Simulation summary

With r2SCAN+rVV10 with HSE06 band edges, we obtain for an Al-for-Sn substitution in Pt<sub>2</sub>SnS<sub>6</sub> (C2/m) (remark: further charges may be stable) an acceptor ionization energy (0/1-) of 0.21 eV and an E<sub>c</sub> − ε(0/1-) of 1.72 eV.
Calculations on a N-for-O substitution in CaZrGeO<sub>5</sub> (P-1) (2i site at (0.31, 0.89, 0.63)) with r2SCAN with HSE06 band edges (remark: further charges may be stable) yield an ε(3+/2+) − E<sub>v</sub> of 1.59 eV, an E<sub>c</sub> − ε(3+/2+) of 4.08 eV, an ε(2+/1+) − E<sub>v</sub> of 1.94 eV, an E<sub>c</sub> − ε(2+/1+) of 3.73 eV, an ε(1+/0) − E<sub>v</sub> of 1.94 eV and a donor ionization energy (1+/0) of 3.73 eV.
Calculations on F on O's site in MgAl2TiO6 (R3) (site 9b at 0.06 0.7 0.28) with hybrid DFT (HSE06) (remark: further charges may be stable) yield an ε(1+/0) − E<sub>v</sub> of 4.07 eV and a donor ionization energy (1+/0) of 1.17 eV.
Calculations on the Cs vacancy in CsAgCl<sub>2</sub> (Cmcm) with r2SCAN+rVV10 with HSE06 band edges (remark: further charges may be stable) yield an acceptor ionization energy (0/1-) of 0.93 eV and an E<sub>c</sub> − ε(0/1-) of 2.86 eV.
With hybrid DFT (HSE06), we obtain for Lu on Hf's site next to S on O's site in monoclinic HfO2 (P21/c) (remark: a level of Lu_Hf–S_O may be missing) an ε(3+/1+) − E<sub>v</sub> of 1.70 eV, an E<sub>c</sub> − ε(3+/1+) of 3.98 eV, an ε(1+/1-) − E<sub>v</sub> of 2.31 eV and an E<sub>c</sub> − ε(1+/1-) of 3.38 eV.
Calculations on interstitial Sb in Y3Cu3Sb4 (I-43d) with hybrid DFT (HSE06) (remark: further charges may be stable) yield an ε(1+/0) − E<sub>v</sub> of 0.63 eV and a donor ionization energy (1+/0) of 0.00 eV.
With DFT (r2SCAN), we obtain for a complex of a Cl-for-S substitution and a Nb-for-Mo substitution in 2H-MoS<sub>2</sub> an acceptor ionization energy (0/1-) of 1.11 eV.
With r2SCAN+rVV10 with HSE06 band edges, we obtain for a Sb-on-Te antisite defect in ScSb<sub>3</sub>Te<sub>6</sub> (R-3m) (Wyckoff position 6c at (0, 0, 0.21)) an acceptor ionization energy (0/1-) of 0.02 eV and an E<sub>c</sub> − ε(0/1-) of 0.96 eV.
With r2SCAN+rVV10 with HSE06 band edges, we obtain for the Mo vacancy in P-Cu<sub>2</sub>MoS<sub>4</sub> an ε(1+/0) − E<sub>v</sub> of 0.30 eV, a donor ionization energy (1+/0) of 1.53 eV, an acceptor ionization energy (0/1-) of 1.66 eV and an E<sub>c</sub> − ε(0/1-) of 0.17 eV.
Calculations on a N-for-O substitution in SrBi<sub>2</sub>Nb<sub>2</sub>O<sub>9</sub> (Cmc2<sub>1</sub>) (site 8b, x/a = 0.08, y/b = 0.48, z/c = 0.2) with hybrid DFT (HSE06) (remark: further charges may be stable) yield an ε(3+/2+) − E<sub>v</sub> of 1.29 eV, an E<sub>c</sub> − ε(3+/2+) of 2.35 eV, an ε(2+/1-) − E<sub>v</sub> of 1.43 eV and an E<sub>c</sub> − ε(2+/1-) of 2.20 eV.
With hybrid DFT (HSE06), we obtain for a F-for-S substitution in Sc<sub>2</sub>TeS<sub>2</sub> (Immm) (remark: further charges may be stable) an ε(1+/0) − E<sub>v</sub> of 1.50 eV and a donor ionization energy (1+/0) of 0.03 eV.
With r2SCAN with HSE06 band edges, we obtain for the Ga vacancy in delafossite CuGaO<sub>2</sub> (remark: further charges may be stable) an ε(1-/2-) − E<sub>v</sub> of 0.45 eV, an E<sub>c</sub> − ε(1-/2-) of 2.00 eV, an ε(2-/3-) − E<sub>v</sub> of 0.80 eV and an E<sub>c</sub> − ε(2-/3-) of 1.65 eV.
Calculations on H in an interstitial position in BiO(IO<sub>3</sub>) (Pca2<sub>1</sub>) with r2SCAN+rVV10 with HSE06 band edges yield an ε(1+/1-) − E<sub>v</sub> of 2.39 eV and an E<sub>c</sub> − ε(1+/1-) of 1.15 eV.
With hybrid DFT (HSE06), we obtain for interstitial Li in WO3 (P-421m) (remark: The perfect crystal gains by a distortion that a defect or a carrier set off in another calculation, so it is probably unstable at 0 K, and these numbers are for the undistorted form) an ε(1+/0) − E<sub>v</sub> of 2.47 eV and a donor ionization energy (1+/0) of 0.01 eV.
Calculations on Ge on Ga's site in RuGa3 (P42/mnm) (site 8j at 0.35 0.35 0.27) with r2SCAN with HSE06 band edges (remark: further charges may be stable) yield an ε(1+/0) − E<sub>v</sub> of 0.79 eV and a donor ionization energy (1+/0) of 0.01 eV.
With hybrid DFT (HSE06), we obtain for the Si vacancy in γ-Si<sub>3</sub>N<sub>4</sub> (Fd-3m) (16d: 0.5, 0.5, 0.5) an ε(3-/4-) − E<sub>v</sub> of 2.64 eV and an E<sub>c</sub> − ε(3-/4-) of 2.11 eV.